r2SCAN predicts that PbTi2O [Cmcm] has a conventional cell volume of 272.5 Å³ and a number of formula units Z of 4.
r2SCAN predicts that YSc2Sn4 [Immm] has a unit-cell volume (14 atoms) of 360.3 Å³.
PET-OMat-S (machine-learned potential) gives PbHgCu2S4 [I-42m] a volume of the conventional unit cell (16 atoms) of 364.5 Å³.
r2SCAN+rVV10 gives Ir3BSb [P-1] a unit cell volume (80 atoms) of 1247 Å³ and a volume per atom of 15.59 Å³.
r2SCAN predicts that AgCdF6 [P-1] has a volume of the conventional unit cell (Z = 1) of 112.7 Å³ and a volume per atom of 14.09 Å³.
r2SCAN predicts that W4Nb [I4/m] has a unit cell volume of 162.5 Å³, a number of atoms in the cell of 10 and a volume per atom of 16.25 Å³.
RPBE gives B2 YRh [Pm-3m] a conventional cell volume (2 atoms) of 41.50 Å³.
r2SCAN predicts that FeLuB2 [Pnma] has a cell volume V of 177.4 Å³, a number of atoms in the cell of 16 and a volume per atom of 11.09 Å³.
SOGGA predicts that NbTaAsP [Pc] has a unit-cell volume of 129.2 Å³, a number of formula units Z of 2 and a volume per atom of 16.15 Å³.
r2SCAN gives Sc2CH2 [P-3m1] a unit cell volume of 53.85 Å³, a number of atoms in the cell of 5 and a volume per atom of 10.77 Å³.
r2SCAN gives Y4SiPS2 [P2/m] a unit cell volume (8 atoms) of 182.2 Å³ and a volume per atom of 22.77 Å³.
r2SCAN+rVV10 predicts that NiRh3Ca2 [R-3m] has a unit cell volume (hexagonal axes) of 300.8 Å³ and a number of formula units Z of 3.
optB86b-vdW predicts that BaBi2O6 [P-31m] has a conventional cell volume (9 atoms) of 158.0 Å³ and a volume per atom of 17.56 Å³.
PBEsol predicts that Cu2HgSnSTe3 [Cm] has a volume of the unit cell of 434.6 Å³ and a number of formula units Z of 2.
PET-OMat-S (machine-learned potential) predicts that Ni2CoMnB2 [Fmm2] has a volume of the conventional unit cell (24 atoms) of 212.1 Å³.
HSEsol predicts that orthorhombic perovskite lanthanum gallium oxide has a unit-cell volume (20 atoms) of 229.6 Å³.
r2SCAN gives Mg6Ba2Ge3 [P-62m] a unit cell volume (Z = 1) of 289.6 Å³ and a volume per atom of 26.33 Å³.
rVV10 predicts that Pb2SbTe2Se [Pm] has a unit cell volume (Z = 2) of 407.6 Å³ and a volume per atom of 33.97 Å³.
CHGNet 0.3.0 (machine-learned potential) predicts that wurtzite zinc(II) oxide [P63mc] has a conventional cell volume (Z = 2) of 49.60 Å³.
r2SCAN predicts that Cd4Mg11Li2Ge2Te18 [C222] has a volume of the conventional unit cell of 2494 Å³, a number of atoms in the cell of 74 and a volume per atom of 33.70 Å³.
r2SCAN predicts that Li3Mg3As2P [P3m1] has a unit cell volume (Z = 1) of 170.6 Å³.
r2SCAN gives PtPd2Ge4 [R-3m] a unit cell volume (hexagonal axes) of 367.6 Å³ and a number of formula units Z of 3.
HSE06 gives BiSc5Te4 [Immm] a volume of the conventional unit cell of 508.2 Å³ and a number of atoms in the cell of 20.
HSE06 predicts that half-Heusler PbNiTi has a unit cell volume (Z = 4) of 212.3 Å³.